DFT results

Within hybrid DFT (HSE06), Bi2O2S in P-3m1 (-1% biaxial strain in the (0001) plane) is found to have a lowest optical phonon at the zone centre (negative if imaginary) of 68.40 cm⁻¹.
β-silicon nitride (sheared by +2.25% between the [0001] and [11-20] axes) was studied in hybrid DFT (HSE06), where its lowest optical phonon at the zone centre (negative if imaginary) equals 182.9 cm⁻¹.
Within DFT (PBEsol), CuAg3 in Pm-3m is found to have a lowest optical phonon at the zone centre (negative if imaginary) of 115.9 cm⁻¹, an electron-phonon coupling constant λ of 0.148 and an electrons' mean free path at 300 K of 37.69 nm.
Within DFT (r2SCAN), ordered Sn0.5Ge0.5O2 in P2/c is found to have a lowest optical phonon at the zone centre (negative if imaginary) of 155.2 cm⁻¹, a mean lattice thermal conductivity at 300 K of 21.33 W/(m K) and a mean lattice thermal conductivity at 300 K with a single isotope of each element of 22.00 W/(m K).
Within hybrid DFT (HSE06), SbNbO4 in Cmc21 (-0.8% biaxial strain parallel to (001)) is found to have a lowest optical phonon at the zone centre (negative if imaginary) of 68.98 cm⁻¹.
Within HSE12+SOC, MoRh2Zn in P4/mmm is found to have a lowest optical phonon at the zone centre (negative if imaginary) of 137.3 cm⁻¹.
VRuAgZn in F-43m was studied in hybrid DFT (HSE06), where its lowest optical phonon at the zone centre (negative if imaginary) equals 136.2 cm⁻¹.
Within DFT (PBEsol), moganite (silica) (-1.5% biaxial strain parallel to (100)) is found to have a lowest optical phonon at the zone centre (negative if imaginary) of 61.68 cm⁻¹, a mean electronic relative permittivity of 2.510 and a long-wavelength refractive index (mean over directions) of 1.584. In the lab, unstrained SiO2 (phase not stated) shows an electronic permittivity of 2.3 (from n squared). In the lab, unstrained SiO2 (quartz, P3121) shows a refractive index of 1.55 (average index).
TiFeNiAl in F-43m was studied in PET-OMat-S (machine-learned potential), where its lowest optical phonon at the zone centre (negative if imaginary) equals 206.9 cm⁻¹.
Within DFT (r2SCAN), AuCu5 in P-62m (in the unit cell of AuZn5) is found to have a lowest optical phonon at the zone centre (negative if imaginary) of 69.44 cm⁻¹.
BaPb2Br5Cl in Cm was studied in DFT (r2SCAN), where its lowest optical phonon at the zone centre (negative if imaginary) equals 27.13 cm⁻¹, its mean electronic relative permittivity equals 3.840 and its long-wavelength refractive index (mean over directions) equals 1.960.
Within DFT (r2SCAN), Sc3NiCu2 in Cmmm (+1.5% biaxial strain parallel to (001)) is found to have a lowest optical phonon at the zone centre (negative if imaginary) of 40.98 cm⁻¹.
Within DFT (PBEsol), AgInTiS3 in Cmcm is found to have a lowest optical phonon at the zone centre (negative if imaginary) of -28.10 cm⁻¹.
Au2HgSiTe4 in I-42m was studied in DFT (r2SCAN), where its lowest optical phonon at the zone centre (negative if imaginary) equals 10.73 cm⁻¹.
Ag7Sn in Fm-3m (+0.5% biaxial strain in the (111) plane) was studied in DFT (PBEsol), where its lowest optical phonon at the zone centre (negative if imaginary) equals 65.88 cm⁻¹.
Within DFT (PBEsol), Cu2HgSiSe2Te2 in Fmm2 is found to have a lowest optical phonon at the zone centre (negative if imaginary) of 26.96 cm⁻¹.